* Fe7SnN2 (space group P4/mmm): r2SCAN meta-GGA mean interband ε″ (800–2500 nm) 44
* triclinic Al8Fe4La (space group P1): r2SCAN meta-GGA heat of formation -0.3 eV atom⁻¹
* rhombohedral CrCo3Mg2S8 (space group R-3m): r2SCAN meta-GGA AFM–PM transition temperature TN 35 K, MFA critical temperature Tc 52 K, Curie–Weiss temperature -67 K, magnon bandwidth W 10 meV, maximum magnon velocity v_max 8.8 km/s, minimum magnon velocity v_min 3.5 km/s
* NaV3O7 (space group C2): HSE06 hybrid DFT max abs(m) in V atomic spheres 1.49 μ_B
* BaGd2Sc2O7 (space group P42/mnm): r2SCAN meta-GGA F_vib(50 K) 56 meV/atom, F_vib(100 K) 54 meV/atom, F_vib(200 K) 43 meV/atom, F_vib(298 K) 23 meV/atom, F_vib(600 K) -74 meV/atom, F_vib(1000 K) -260 meV/atom
* MgZr3Sc3Sn (space group Pm): r2SCAN meta-GGA DOS near EF (about ±0.4 eV) 1.178 states/eV per atom, GH 40.32 GPa, Hill Young's modulus EH 102.8 GPa, formation energy referenced to the P-6m2 phases of MgZr6Sn and MgSc6Sn 30.91 meV/atom, Hill-averaged Poisson ratio 0.274, polycrystalline P-wave velocity 5.079 km/s
* Bi2Se3 on SnS: r2SCAN+rVV10 with HSE06 band edges (remark: unreliable, as it has next to no gap; this method failed a lab check: barrier for holes) valence band offset (SnS relative to Bi2Se3) 0.989 eV
* spinel CdY2Se4, absolute temperature 600 K: r2SCAN+rVV10 phononic part of the thermal conductivity 1.7 W m-1 K-1, lattice thermal conductivity κl in the absence of isotopic disorder 1.7 W m-1 K-1, κ_lat (grain size 100 nm) 1.1 W m-1 K-1, phononic thermal diffusivity 1.2 mm²/s, heat capacity at constant volume (Cv) 1.44 MJ/(m³ K), specific-heat-weighted anharmonic phonon linewidth in percent of frequency 3.9
* YNiRh2Si2 (space group Imma): r2SCAN meta-GGA electric field gradient Vzz at Rh 1.01 ×10²¹ V/m², η of the EFG at Rh 0.37, electric field gradient Vzz at Si -3.68 ×10²¹ V/m², η of the EFG at Si 0.75
* Y4SbPTe2 (space group P2/m): r2SCAN+rVV10 hyperbolic window width 0.00 eV, mean interband ε″ (800–2500 nm) 6.0
* monoclinic TbPmRb2O4 (space group P2/m): r2SCAN meta-GGA (remark: 4f levels left out) formation energy relative to the convex hull 4 meV/atom, density 6.25 g/cc
* SnSSe (space group C2/c), sheet, 2 layers: r2SCAN+D3(BJ) cleavage energy Ecl 0.3 J m-2
* BaMg5Sb4 (space group P-3m1): r2SCAN+rVV10 shifted to the HSE06 gap calculated excess of the optical onset over the energy gap 0.98 eV, direct absorption onset at α = 10 μm⁻¹ 2.22 eV, linear absorption coefficient (direct transitions, 589 nm) 8.0 per μm, photovoltaic efficiency limit of a 0.5 μm film from direct optical transitions 9.3 %
* BiTiSbO6 (space group P312): r2SCAN meta-GGA electron DOS mass mde 1.2 m_0, NC (300 K) 3.2e+19 cm⁻³, energy difference between the first and second conduction bands 0.53 eV, effective mass of holes 0.67 m_0, hole DOS effective mass 0.66 m_0, NV (300 K) 1.3e+19 cm⁻³
* CuNbF6 (space group Fm-3m): r2SCAN meta-GGA incompressibility 50 GPa
* tetragonal MnHfAs2O8 (space group I-4m2): r2SCAN+U electron DOS mass mde 0.44 m_0, NC (300 K) 7.2e+18 cm⁻³, separation between the lowest conduction band and the next one of the same spin 0.93 eV, effective mass of holes 7.7 m_0, hole DOS effective mass 7.3 m_0, NV (300 K) 5e+20 cm⁻³